We ran r2SCAN on monoclinic Sr2YAlO5 (space group P21/c, no. 14) and found that its cell volume V is 1061 Å³, its number of formula units Z is 8 and its volume per atom is 14.74 Å³.

When monoclinic Na2SnZrSe2S2 (space group P2/m, no. 10) is calculated with HSE06, the cell volume V is 189.4 Å³ and the number of atoms in the cell is 8.